| Formula | Space group | Theory | Result |
|---|---|---|---|
| Ti2NbCN2 | #186 | DFT (r2SCAN) | unit cell volume 120.8 Å³; number of atoms in the cell 12; volume per atom 10.07 Å³ |
| Cu2InGaS4 | I-42m | PET-MAD-S 1.6+D3(BJ) (machine-learned potential) | cell volume V 312.4 Å³; number of formula units Z 2 |
| FeTaNbO6 | #8 | DFT (r2SCAN) | cell volume (Z = 2) 222.4 Å³; volume per atom 12.36 Å³ |
| Mg2Si2PSbAs2 | C2 | MACE-MPA-0 (machine-learned potential) | unit-cell volume 393.9 Å³; number of formula units Z 2; volume per atom 24.62 Å³ |
| TiWC | #156 | SevenNet-0 (machine-learned potential) | unit cell volume 38.92 Å³; number of atoms in the cell 3 |
| CCTO (CaCu3Ti4O12) | - | DFT (r2SCAN) | unit cell volume (Z = 2) 403.2 Å³ |
| LaMgAl2 | #63 | DFT (r2SCAN) | volume of the conventional unit cell 396.0 Å³; number of atoms in the cell 16; volume per atom 24.75 Å³ |
| Na2NbVO6 | #146 | DFT (PBEsol) | cell volume V (hexagonal axes, 30 atoms) 361.8 Å³ |
| Ir2Ga | #6 | DFT (r2SCAN) | unit cell volume (Z = 6) 253.4 Å³; volume per atom 14.08 Å³ |
| LuSeBr | #59 | r²SCAN+rVV10 | cell volume (Z = 2) 174.0 Å³; volume per atom 29.00 Å³ |
| InAl3As4 | #121 | PET-OMat-S (machine-learned potential) | cell volume V 398.0 Å³; number of formula units Z 2 |
| Sc2TiAlC | #123 | DFT (r2SCAN) | conventional cell volume (5 atoms) 84.30 Å³ |
| GaAs3Se2 | Pm | DFT (r2SCAN) | unit cell volume (6 atoms) 155.8 Å³ |
| FeS | #62 | r²SCAN+rVV10 | unit cell volume (Z = 4) 148.7 Å³ |
| NaYTe4O10 | #133 | hybrid DFT (HSE06) | unit cell volume (Z = 4) 1077 Å³; volume per atom 16.83 Å³ |
| Sr3CaNi4C4 | #121 | hybrid DFT (HSE06) | conventional cell volume 415.0 Å³; number of atoms in the cell 24; volume per atom 17.29 Å³ |